First-principles data

We ran GGA-PBEsol on Fe3PtNi4 (space group Pmmm) (-1% [100] uniaxial strain) and found that its longest distance from Ni to its first shell of neighbours is 2.578 Å and its mean transverse strain is 0.281 %. We ran GGA-PBEsol on Mn3Ni5 (space group Cmmm) and found that its longest distance from Ni to its first shell of neighbours is 2.604 Å.